Within GFN1-xTB (tight binding), Ag (Fm-3m) is found to have a unit cell volume of 75.62 Å³ and a number of atoms in the cell of 4.
r-BS (R-3m) was studied in optB88-vdW, where its unit cell volume (hexagonal axes, 12 atoms) equals 165.4 Å³.
Within DFT-PBEsol, CsMnFeCl6 (#163) (remark: not the ground state) is found to have a unit cell volume of 531.8 Å³ and a number of atoms in the cell of 18.
AlBP2 (#115) was studied in DFT-PBE, where its unit cell volume equals 64.17 Å³ and its number of atoms in the cell equals 4.
Within DFT (r2SCAN), MgZr3N (#63) is found to have a unit cell volume (Z = 4) of 373.8 Å³.
Fr4Mg2Se3S (#8) was studied in MS-PBEl, where its unit cell volume (20 atoms) equals 798.2 Å³.
Within MACE-MPA-0 (machine-learned potential), titanium dioxide-B is found to have a unit cell volume of 295.3 Å³ and a number of atoms in the cell of 24.
Cs2NaLiTeSe (#24) was studied in DFT (r2SCAN), where its unit cell volume (24 atoms) equals 844.4 Å³ and its volume per atom equals 35.18 Å³.
Sr2HfTiO6 (#87) was studied in DFT (r2SCAN), where its unit cell volume equals 255.5 Å³ and its number of formula units Z equals 2.
Nb2MoRu4Cu (#123) was studied in hybrid DFT (HSE06), where its unit cell volume (Z = 1) equals 116.1 Å³.
SrI2 (strontium iodide) (#189) was studied in DFT (LDA), where its unit cell volume (9 atoms) equals 314.0 Å³ and its volume per atom equals 34.89 Å³.
Within r2SCAN+rVV10, Cs3F (Pm-3m) is found to have a unit cell volume of 223.2 Å³ and a number of formula units Z of 1.